crystal  symmetry  theory  result
TaNb3Se2  P4mm  DFT-r2SCAN  unit cell volume 117.1 Å³; number of formula units Z 1; volume per atom 19.52 Å³
Bi2Ni2S5  C2/m, no. 12  r²SCAN+rVV10  unit cell volume 713.5 Å³; number of formula units Z 4; volume per atom 19.82 Å³
2H-SnS2  -  rVV10  unit cell volume (3 atoms) 70.75 Å³; volume per atom 23.58 Å³
Zr2AgZn  P4/mmm  HSE12s  unit cell volume 77.62 Å³; number of atoms in the cell 4
Se  R-3  rev-vdW-DF2  unit cell volume (hexagonal axes, 18 atoms) 467.0 Å³
CdIn2Te4  I4/m, no. 87  DFT-HSE06  unit cell volume (14 atoms) 513.0 Å³
Ca2Pt3Cu  R-3m  DFT-r2SCAN  unit cell volume (hexagonal axes) 324.4 Å³; number of atoms in the cell 18
ZnSiO3  Pnma, no. 62  r²SCAN+rVV10  unit cell volume (Z = 4) 204.6 Å³
montroydite (HgO)  Pnma, no. 62  MACE-MPA-0+D3(BJ) (machine-learned potential)  unit cell volume 135.4 Å³; number of formula units Z 4
9R Li  R-3m, no. 166  PET-OMat-S (machine-learned potential)  unit cell volume (hexagonal axes) 180.2 Å³; number of atoms in the cell 9; volume per atom 20.03 Å³
LiFeRuO4  Imma  r²SCAN+U  unit cell volume (Z = 4) 297.4 Å³
Pb2CaTa3O9  P4/mmm, no. 123  DFT-PBEsol  unit cell volume 195.4 Å³; number of atoms in the cell 15
MoNi4  I4/m, no. 87  SevenNet-0 (machine-learned potential)  unit cell volume 117.1 Å³; number of atoms in the cell 10; volume per atom 11.71 Å³
RbCrP2Se2S5  C2, no. 5  r²SCAN+rVV10  unit cell volume (Z = 2) 538.3 Å³; volume per atom 24.47 Å³
ZrNb2O5  P-1  DFT-r2SCAN  unit cell volume 405.8 Å³; number of formula units Z 4
SrMgZnSb2O8  P3, no. 143  DFT-HSE06  unit cell volume 225.6 Å³; number of formula units Z 1